Calculated properties

Compound; Space group; Theory; Result
ZrRb2S4; Pbca; r2SCAN+rVV10 shifted to the HSE06 gap; "static refractive index n(0) 2.19; optical dielectric constant 4.81; n at 589 nm 2.35; birefringence Δn at long wavelengths 0.144; Δn(589 nm) 0.226; Abbe value 7.8"
AgF3; P6_122; r2SCAN shifted to the HSE06 gap; "static refractive index n(0) 2.26; optical dielectric constant 5.09; n at 589 nm 2.84; birefringence Δn at long wavelengths 0.347; Δn(589 nm) 0.713; E_onset (direct absorption, α = 1/μm) 2.29 eV"
CaGeO3; R-3; r2SCAN shifted to the HSE06 gap; "static refractive index n(0) 1.84; optical dielectric constant 3.38; n at 589 nm 1.86; birefringence Δn at long wavelengths 0.027; Δn(589 nm) 0.029; Abbe value 53"